Calculated properties

| crystal | space group | case | functional | remark | result |
|---|---|---|---|---|---|
| HfScNb₂ | Cmm2 | - | DFT (PBEsol) | - | density of electronic states g(E) within roughly 0.4 eV on either side of the Fermi level 1.476 states/eV per atom; maximum phonon frequency at Γ (simulation cell) 193.8 cm^-1 |
| SrTa₄O₁₁(112̄0) | P6₃22 | terminated by 2 O over a half layer of O, 2 Ta, TaO₂ and 2 O, from the bulk band edges | HSE06 hybrid DFT | - | surface electron affinity 3.78 eV |
| Ca₃Ir₄In₇ | C2/m | - | r2SCAN meta-GGA | - | ε′(633 nm) -6.1; Im(ε) at 633 nm 17 |
| MoTeO₆ | R3̄ | missing oxygen atom, reservoirs: phases into which the host would decompose | r²SCAN with HSE06 band edges | further charges may be stable | E_form (EF at midgap) 0.25 eV |
| LiV₄OF₁₁ | P1 | - | r²SCAN+U | - | average QTAIM atomic volume of Li 3.0 Å^3; average QTAIM atomic volume of V 7.9 Å^3; average QTAIM atomic volume of O 14.7 Å^3; average QTAIM atomic volume of F 13.9 Å^3 |
| BiP₃S₆ | P2₁/m | - | MS1 | doubtful: it includes the strain energy of another functional's geometry | ΔHf 0.03 eV/atom |
| BaIn₂P₂ | P2₁/m | at a temperature of 600 K | r²SCAN+rVV10 | - | phonon thermal conductivity along the a axis 1.3 W m⁻¹ K⁻¹; b-axis lattice thermal conductivity 2.3 W m⁻¹ K⁻¹; c-axis phonon thermal conductivity kph 0.94 W m⁻¹ K⁻¹ |
| Bi2PdZrO6 | C2 | - | r2SCAN meta-GGA | - | convex hull distance ΔE_hull 109 meV per atom; E_coh per atom 4.92 eV/atom; mass density 8.35 g/cm3; E_form (SOC) -1.692 eV/atom |
| SnPdTe₃S | Cm | - | PBEsol+DMFT | - | largest long-lived d-shell local moment in the paramagnetic state 0.015 μB; largest instantaneous d-shell magnetic moment 0.870 μB; mass enhancement m*/m 1.012 |
| SrAu₂Zn₂In | P3̄m1 | - | r2SCAN meta-GGA | - | DOS at EF with SOC 0.35 per eV per atom |
| NbTe4 | P4/mcc | +0.75% biaxial strain in the (100) plane | DFT (PBEsol) | - | strain energy per atom 0.472 meV per atom; mean in-plane stress σ∥ (positive = tensile) 0.533 GPa |
| Sc₂VAuN | P4/mmm | - | r2SCAN meta-GGA | - | R at λ = 450 nm 45 %; R at λ = 550 nm 47 %; R at λ = 633 nm 50 %; R at λ = 650 nm 51 % |